Calculated properties

r2SCAN predicts that Ca2RuH6 (Fm-3m) (at 300 K) has a lattice thermal conductivity at a grain size of 100 nm of 11 W/mK and a constant-volume heat capacity of 1.95 MJ/(m³ K).